{"compound": "Ta3N5", "space_group": "Cmcm", "method": "hybrid DFT (HSE06)", "electronic permittivity": 8.43, "refractive index": 2.90, "birefringence": 0.093, "reflectance below the gap": 0.238, "electronic polarisability [Å³ per formula unit]": 17.4}
{"compound": "Al₄IrLaRh₂", "space_group": "R-3m", "method": "DFT (r2SCAN)", "colour CIELAB (L*)": 74, "colour CIELAB (a*)": -4, "colour CIELAB (b*)": -1, "colour CIELAB (C*)": 4}
{"compound": "CaZn2H3O3F3", "space_group": "Cm", "method": "DFT (r2SCAN)", "mean electronic relative permittivity": 2.467, "long-wavelength refractive index (mean over directions)": 1.571}
{"compound": "MoPdSe₆Zr", "space_group": "P3m1", "method": "r2SCAN+rVV10", "volume [Å³/atom]": 22.4}
{"compound": "FeHfSn", "space_group": "P-62m", "method": "DFT (r2SCAN)", "net magnetic moment [μB/atom]": 0.00}
{"compound": "Ag₂AlInTe₄", "space_group": "I-4", "system": "Mg atom occupying an Al lattice site, in the growth that favours it most", "method": "r2SCAN+rVV10 with HSE06 band edges", "formation energy with Fermi level at valence band top (charge 0) [eV]": 0.93, "formation energy with Fermi level at valence band top (charge -1) [eV]": 0.97}
{"compound": "CuInₓSc₁₋ₓO₂ (x = 0.233)", "space_group": "R-3m", "system": "chemically disordered alloy", "method": "DFT (r2SCAN)", "mean nearest neighbour distances (In–O) [Å]": 2.18, "mean nearest neighbour distances (Sc–O) [Å]": 2.12}
{"compound": "In₃S₈TiY₃", "space_group": "R-3m", "method": "r2SCAN+rVV10", "field gradient Vzz (Ti) [×10²¹ V/m²]": -0.85, "field gradient's asymmetry (Ti)": 0.00, "quadrupole coupling size (Ti) [MHz]": 5.05, "highest NQR line (Ti) [MHz]": 1.08}
{"compound": "AgLaTe₂", "space_group": "P2/m", "method": "r2SCAN+rVV10", "distance to the next valence band [eV]": 0.00}
{"compound": "rock-salt YSb", "space_group": "Fm-3m", "method": "DFT (r2SCAN)", "density of states within about 0.2 eV of the Fermi level [states/eV per atom]": 0.110, "shear modulus (Hill average) [GPa]": 39.78, "Young's modulus (Hill average) [GPa]": 98.78, "elastic constant C11 [GPa]": 151.6, "elastic constant C12 [GPa]": 19.73, "elastic constant C44 [GPa]": 28.02}
{"compound": "monoclinic LaO₄Ta", "system": "small electron polaron", "method": "DFT (r2SCAN)", "trapping energy [eV]": 0.07, "level below conduction band [eV]": 1.45, "distortion energy [eV]": 1.38}
{"compound": "B₄Mo₃Ti", "space_group": "Amm2", "method": "DFT (r2SCAN)", "permittivity at 633 nm (ε1)": -0.04, "permittivity at 633 nm (ε2)": 23}
{"compound": "ordered ZrSe₀.₅S₁.₅", "space_group": "Pmn2₁", "method": "r2SCAN+rVV10", "energy above hull [meV/atom]": 6, "cohesive energy [eV/atom]": 5.72, "density [g/cm³]": 4.14}
{"compound": "Cs2LaUSe4", "space_group": "P2/m", "method": "r2SCAN+rVV10", "formation energy [eV/atom]": -1.86}
{"compound": "LaB₆ on AlSb(110)", "method": "DFT (r2SCAN)", "interface energy [J/m²]": 1.33}
{"compound": "TaNb2Sn", "space_group": "Ama2", "method": "DFT (r2SCAN)", "colour CIELAB (L*)": 79, "colour CIELAB (a*)": 0.00, "colour CIELAB (b*)": 3, "colour CIELAB (C*)": 3}